{"compound": "Pd2SbTe2", "space_group": "No. 12", "method": "DFT-r2SCAN", "Te 5s electron count per atom (filled states)": 1.9, "occupied Te 5s band center relative to the Fermi level [eV]": -11.54, "Te 5p electron count per atom (filled states)": 4.1, "occupied Te 5p band center relative to the Fermi level [eV]": -3.33}
{"compound": "Sr2Ni7", "space_group": "No. 166", "method": "DFT-r2SCAN", "Ni 3d electron count per atom (filled states)": 8.9, "occupied Ni 3d band center relative to the Fermi level [eV]": -1.76}
{"compound": "AlICl6", "space_group": "No. 4", "method": "r²SCAN+rVV10", "Al 3p electron count per atom (filled states)": 1.5, "I 5p electron count per atom (filled states)": 3.9, "Cl 3p electron count per atom (filled states)": 5.4, "occupied Cl 3p band center relative to the valence band maximum [eV]": -2.04}
{"compound": "HfMn2Al10", "space_group": "Cmcm", "method": "DFT-r2SCAN", "Hf 5d electron count per atom (filled states)": 3.1, "occupied Hf 5d band center relative to the Fermi level [eV]": -2.39, "Mn 3d electron count per atom (filled states)": 6.1, "occupied Mn 3d band center relative to the Fermi level [eV]": -2.09, "Al 3p electron count per atom (filled states)": 2.2, "occupied Al 3p band center relative to the Fermi level [eV]": -4.18}
{"compound": "Sc5CuAl4", "space_group": "No. 123", "method": "DFT-r2SCAN", "Sc 3d electron count per atom (filled states)": 1.9, "occupied Sc 3d band center relative to the Fermi level [eV]": -1.77, "Cu 3d electron count per atom (filled states)": 9.7, "occupied Cu 3d band center relative to the Fermi level [eV]": -3.35, "Al 3p electron count per atom (filled states)": 2.5, "occupied Al 3p band center relative to the Fermi level [eV]": -2.52}
{"compound": "C16H6F4N4", "space_group": "No. 14", "method": "r²SCAN+rVV10", "C 2p electron count per atom (filled states)": 2.6, "occupied C 2p band center relative to the valence band maximum [eV]": -5.03, "H 1s electron count per atom (filled states)": 0.6, "occupied H 1s band center relative to the valence band maximum [eV]": -7.34, "N 2p electron count per atom (filled states)": 3.3, "occupied N 2p band center relative to the valence band maximum [eV]": -5.11}
{"compound": "Sr2RhPtGa4", "space_group": "No. 38", "method": "DFT-r2SCAN", "Rh 4d electron count per atom (filled states)": 8.5, "occupied Rh 4d band center relative to the Fermi level [eV]": -2.44, "Pt 5d electron count per atom (filled states)": 9.1, "occupied Pt 5d band center relative to the Fermi level [eV]": -3.66, "Ga 4s electron count per atom (filled states)": 1.3, "occupied Ga 4s band center relative to the Fermi level [eV]": -6.37}
{"compound": "Ca2Ni4ZnAs3", "space_group": "No. 115", "method": "DFT-r2SCAN", "As 4p electron count per atom (filled states)": 4.2, "occupied As 4p band center relative to the Fermi level [eV]": -4.12}
{"compound": "Nb12RuIn3", "space_group": "No. 47", "method": "DFT-r2SCAN", "In 5p electron count per atom (filled states)": 2.3, "occupied In 5p band center relative to the Fermi level [eV]": -2.65}
{"compound": "MnAlGeO5", "space_group": "No. 58", "method": "r²SCAN+U", "Mn 3d electron count per atom (filled states)": 4.9, "occupied Mn 3d band center relative to the valence band maximum [eV]": -3.36, "Al 3p electron count per atom (filled states)": 0.6, "occupied Al 3p band center relative to the valence band maximum [eV]": -4.29, "Ge 4s electron count per atom (filled states)": 0.5, "occupied Ge 4s band center relative to the valence band maximum [eV]": -8.06}
{"compound": "Sr4LaTi5O15", "space_group": "C2/m", "method": "r²SCAN+U", "O 2p electron count per atom (filled states)": 5.0, "occupied O 2p band center relative to the Fermi level [eV]": -5.23}
{"compound": "GdBiO4", "space_group": "No. 15", "method": "DFT-r2SCAN", "Bi 6p electron count per atom (filled states)": 1.1, "occupied Bi 6p band center relative to the valence band maximum [eV]": -3.84, "O 2p electron count per atom (filled states)": 4.9, "occupied O 2p band center relative to the valence band maximum [eV]": -1.89}
{"compound": "ScTiGa2", "space_group": "No. 123", "method": "DFT-r2SCAN", "Ga 4p electron count per atom (filled states)": 2.4, "occupied Ga 4p band center relative to the Fermi level [eV]": -2.85}
{"compound": "PaIBr3", "space_group": "No. 12", "method": "r²SCAN+rVV10", "Pa 6d electron count per atom (filled states)": 2.3, "Pa 5f electron count per atom (filled states)": 1.8, "occupied Pa 5f band center relative to the valence band maximum [eV]": -1.10, "I 5p electron count per atom (filled states)": 5.0, "occupied I 5p band center relative to the valence band maximum [eV]": -3.01, "Br 4p electron count per atom (filled states)": 5.2}
{"compound": "Cu2HgI2Cl2", "space_group": "P2", "method": "r²SCAN+rVV10", "Cl 3p electron count per atom (filled states)": 5.6, "occupied Cl 3p band center relative to the valence band maximum [eV]": -4.22}
{"compound": "La8GaGe2", "space_group": "No. 12", "method": "DFT-r2SCAN", "La 5d electron count per atom (filled states)": 2.3, "occupied La 5d band center relative to the Fermi level [eV]": -1.35, "La 4f electron count per atom (filled states)": 0.1, "occupied La 4f band center relative to the Fermi level [eV]": -0.97, "Ga 4s electron count per atom (filled states)": 1.2, "occupied Ga 4s band center relative to the Fermi level [eV]": -5.91}